DFT results

With r2SCAN meta-GGA, we obtain for Al₄P₃As (space group I4̄2m) a unit cell volume of 336.7 Å³ and a number of formula units Z of 2.

Calculations on RaEuCl4 (space group P4/mmm) with r2SCAN+rVV10 yield a unit cell volume (6 atoms) of 185.9 Å³.